Calculated properties

Calculations on MgNOSc (P4/mmm) with WC yield a conventional cell volume of 42.36 Å³, a number of atoms in the cell of 4 and a volume per atom of 10.59 Å³.

With HSE, we obtain for BePbTe4Zn2 (P-42m) a unit cell volume of 250.5 Å³ and a number of formula units Z of 1.

Calculations on trigonal F6GeK2 with r²SCAN+rVV10 yield a unit-cell volume (9 atoms) of 121.9 Å³.

With r²SCAN, we obtain for KNbO3 (Pm-3m) a unit cell volume (5 atoms) of 63.84 Å³.

With HSE, we obtain for AgTi2V (P42/mmc) a volume of the conventional unit cell of 125.3 Å³ and a number of formula units Z of 2.

Calculations on BeMgPo2 (P-4m2) with r²SCAN yield a cell volume of 123.2 Å³ and a number of atoms in the cell of 4.

Calculations on Al2Mg3O6 (R3m) with HSE yield a volume of the conventional unit cell (hexagonal axes, Z = 3) of 343.6 Å³ and a volume per atom of 10.41 Å³.

Calculations on AsGaPSb (R3m) with GGA-PBEsol yield a unit cell volume (hexagonal axes, Z = 3) of 318.8 Å³ and a volume per atom of 26.57 Å³.

With SevenNet-l3i5 (machine-learned potential), we obtain for Na2TlPO4 (I-42m) a unit cell volume of 244.8 Å³ and a number of atoms in the cell of 16.

Calculations on HfTa3W2 (P4/mmm) with r²SCAN+SOC yield a cell volume of 107.2 Å³ and a number of atoms in the cell of 6.

Calculations on TiInN2 (C2/m) with MACE-MPA-0 (machine-learned potential) yield a volume of the unit cell of 182.8 Å³ and a number of atoms in the cell of 16.

Calculations on Ba2OS (P4/mmm) with LDA yield a unit-cell volume (4 atoms) of 105.5 Å³.

Calculations on Bi4SnTe4 (C2/m) with PET-OMAD-S (machine-learned potential) yield a cell volume V (Z = 2) of 603.8 Å³.

Calculations on beta-NaFeO2-type CdGeN2 with r²SCAN+rVV10 yield a unit-cell volume of 208.8 Å³, a number of atoms in the cell of 16 and a volume per atom of 13.05 Å³.

With r²SCAN+rVV10, we obtain for Sc3SiB5 (R32) a unit cell volume (hexagonal axes) of 298.1 Å³ and a number of atoms in the cell of 27.

With r²SCAN, we obtain for ScHfRh4Si2 (Amm2) a unit cell volume (Z = 2) of 240.2 Å³.

With GGA-PBE, we obtain for Cr6N2RhRu (P4/mmm) a unit cell volume of 110.4 Å³ and a number of formula units Z of 1.

With PET-OMat-S (machine-learned potential), we obtain for tetragonal Si3W5 a conventional cell volume (Z = 4) of 466.7 Å³.

With r²SCAN+rVV10, we obtain for I6K2Zr (R-3) a volume of the conventional unit cell (hexagonal axes) of 1108 Å³, a number of atoms in the cell of 27 and a volume per atom of 41.05 Å³.

With PET-OMat-S (machine-learned potential), we obtain for BiFeO6Ti2 (I4mm) a cell volume V (20 atoms) of 290.6 Å³.

Calculations on Be2S7Zn5 (R3m) with r²SCAN yield a volume of the unit cell (hexagonal axes) of 761.2 Å³, a number of formula units Z of 3 and a volume per atom of 18.12 Å³.

With PET-MAD-S 1.6 (machine-learned potential), we obtain for Pb2Sn2Ti2Zr (Fmmm) a cell volume V (28 atoms) of 637.9 Å³.

With r²SCAN+rVV10, we obtain for GeO4Sr2 (P21/c) a unit cell volume of 411.6 Å³, a number of formula units Z of 4 and a volume per atom of 14.70 Å³.

With r²SCAN+rVV10, we obtain for As4CdIn2Sn (I-42m) a volume of the conventional unit cell of 448.8 Å³, a number of atoms in the cell of 16 and a volume per atom of 28.05 Å³.